Formula	Symmetry	Method	Bulk modulus [GPa]
GdFe4Al8	I4/mmm	r²SCAN	118